crystal; space group; method; result
Pb3Mg2S5; I4/mmm; r2SCAN meta-GGA; "conventional cell volume 472.3 Å³; number of atoms in the cell 20"
Ac3InO6; Cmc21; r2SCAN meta-GGA; "cell volume V (Z = 4) 725.2 Å³; volume per atom 18.13 Å³"
MgAg5Au4; P-1; r2SCAN meta-GGA; conventional cell volume (10 atoms) 173.5 Å³
Li4AlTaO6; Amm2; PET-MAD-S 1.6 (machine-learned potential); cell volume V (24 atoms) 252.1 Å³
Ti2AlN; P63/mmc; HSE06 hybrid DFT; unit cell volume (8 atoms) 103.2 Å³
bcc Zr; -; r2SCAN meta-GGA; volume of the conventional unit cell (2 atoms) 45.82 Å³
SiO2; Cc; DFT (PBE); "cell volume 377.3 Å³; number of formula units Z 8"
YNi2B2C; I4/mmm; rev-vdW-DF2; unit cell volume (12 atoms) 129.1 Å³
RhSbTeO6; P31c; r2SCAN+rVV10; "volume of the conventional unit cell 216.7 Å³; number of formula units Z 2"
CuO; P42/mmc; DFT (PBEsol); "unit-cell volume (Z = 2) 43.26 Å³; volume per atom 10.81 Å³"
Li3CaLuSiN4; P21/m; r2SCAN meta-GGA; cell volume V (Z = 2) 215.0 Å³
Nb2CuAl3; R-3m; HISS; "unit-cell volume (hexagonal axes) 268.8 Å³; number of atoms in the cell 18"
TiCr2SiC4; P3m1; AM05; "conventional cell volume 85.38 Å³; number of formula units Z 1; volume per atom 10.67 Å³"
ZrFe4P12; Im-3; r2SCAN meta-GGA; "cell volume V 460.0 Å³; number of formula units Z 2; volume per atom 13.53 Å³"
SnGeSe4; C2/m; BEEF-vdW; "unit cell volume 333.0 Å³; number of formula units Z 2; volume per atom 27.75 Å³"
Ca11(CN2)2N6; P42/mnm; r2SCAN meta-GGA; "cell volume V 750.3 Å³; number of atoms in the cell 46; volume per atom 16.31 Å³"